{"compound": "CuInTe2", "space_group": "I-42d", "method": "r2SCAN+rVV10", "vibrational free energy F_vib at T = 50 K [meV per atom]": 20, "vibrational free energy F_vib at T = 100 K [meV per atom]": 14, "vibrational free energy F_vib at T = 200 K [meV per atom]": -14, "vibrational free energy F_vib at T = 298 K [meV per atom]": -53, "vibrational free energy F_vib at T = 600 K [meV per atom]": -218, "vibrational free energy F_vib at T = 1000 K [meV per atom]": -495}
{"compound": "Re2N (10-11)", "space_group": "P63/mmc, No. 194", "system": "outermost layer Re, subsurface N", "method": "r2SCAN meta-GGA", "workfunction [eV]": 5.17}